[r2SCAN] Cu2MgSiSe3S (Cm): highest longitudinal piezoelectric constant e = 0.23 C/m², longitudinal piezoelectric d constant maximised over direction = 2.9 pC/N, highest shear-mode piezoelectric charge coefficient = 5.4 pC/N, unsigned hydrostatic piezo coefficient dh = 0.9 pC/N, highest longitudinal piezoelectric coefficient g = 36.0 mV m/N, highest thickness coupling coefficient k_t² = 0.6 %
[r2SCAN+rVV10] Ba2HI2Cl (P-4m2): in-plane electron effective mass m*ab = 0.41 m_e, c-axis electron effective mass = 1.2 m_e
[HSEsol] Sc17InTe9S18 (Imm2): average volume per atom = 24.5 Å³ per atom
[r2SCAN] Ca2Cu5Zn4 (Fmmm): imaginary part of the interband dielectric function at 0.5 eV = 103, imaginary part of the interband dielectric function at 0.75 eV = 67, imaginary part of the interband dielectric function at 1 eV = 38, imaginary part of the interband dielectric function at 1.25 eV = 21, imaginary part of the interband dielectric function at 1.5 eV = 15, imaginary part of the interband dielectric function at 2 eV = 10
[PBEsol+DMFT] Ca2CoZnO2S2 (P3m1): maximum dynamically screened moment of a d shell in the paramagnetic state = 2.802 μB, instantaneous d-shell moment (maximum over sites) = 2.842 μB
[r2SCAN] YAu2Zn (Pnma): bare Drude plasma energy = 4.20 eV, lowest unscreened intraband plasma energy over electric-field directions = 3.05 eV, first (lowest) plasmon energy = 12.57 eV, plasmonic quality factor −ε1/ε2 at 633 nm = 0.38, solar absorptance of an opaque sample = 36 %, luminous transmittance of a 10 nm thick film = 28 %
[rVV10] LaFClI (R3m) (remark: without LO-TO splitting): top zone-centre optical mode = 299 cm-1
[r2SCAN+rVV10 with HSE06 band edges] film of hexagonal CdSe(11-20) on monoclinic BiVO4(010): band offset VBM(CdSe) − VBM(BiVO4) = 1.38 eV
[r2SCAN shifted to the HSE06 gap] TbHoCF2 (P3m1): refractive index for 589 nm light polarised normal to the c axis = 3.50, refractive index along the c axis at 589 nm = 2.55
[r2SCAN] AuAl (Pnma): G-modulus = 27.4 GPa, Young's modulus (Y) = 76.3 GPa, lateral contraction ratio ν = 0.39, D_calc = 10.8 g/cm3, bulk modulus = 111 GPa, universal elastic anisotropy (AU) = 12 [observed: AuAl (monoclinic B31, P21/m): density 10.7 g/cm³]
[r2SCAN] Cu2ZnO4 (I4_1/amd): VB1–VB2 splitting = 0.00 eV
[r2SCAN] Ca5Zn2Al (I4/mcm): EFG Vzz (Zn) = -1.58 ×10²¹ V/m², absolute value of eQV_zz/h at the zinc nucleus = 4.67 MHz, highest pure quadrupole resonance frequency of zinc = 1.28 MHz, EFG Vzz (Al) = 0.81 ×10²¹ V/m², Al quadrupolar asymmetry parameter ηQ = 0.00